First-principles data

LaCuAsO (space group P4/nmm) by r²SCAN => shear modulus 42 GPa, Young's modulus 108 GPa
Cu2S3Zr (space group C2/m) by r²SCAN => shear modulus 23.2 GPa, Young's modulus 61.2 GPa, Poisson ratio 0.32, density 4.62 g/cm³, hydrostatic bulk modulus 48.6 GPa, universal anisotropy index 1.6
Mo4RhTa5 (space group P4/mmm) by r²SCAN => shear modulus 81.5 GPa, Young's modulus 220 GPa, Poisson ratio 0.35, density 14 g/cm³, hydrostatic bulk modulus 244 GPa, universal anisotropy index 0.43
B3F2LiNd6O13 (space group C2/c) by r²SCAN => shear modulus 60 GPa, Young's modulus 157 GPa
Hf6Zn23Si (space group Fm-3m) by r²SCAN => shear modulus 65.7 GPa, Young's modulus 166 GPa, Poisson ratio 0.27, density 9.52 g/cm³, hydrostatic bulk modulus 118 GPa, universal anisotropy index 0.27
MnNa6Se4 (space group P6_3mc) by r²SCAN+rVV10 => shear modulus 11.9 GPa, Young's modulus 31.4 GPa, Poisson ratio 0.32, density 3.15 g/cm³, hydrostatic bulk modulus 28.9 GPa, universal anisotropy index 0.09
AlZn7 (space group P-6m2) by r²SCAN+rVV10 => shear modulus 32 GPa, Young's modulus 86 GPa
Fe4NbW (space group P-3m1) by r²SCAN => shear modulus 104 GPa, Young's modulus 267 GPa, Poisson ratio 0.28, density 10.4 g/cm³, hydrostatic bulk modulus 203 GPa, universal anisotropy index 0.07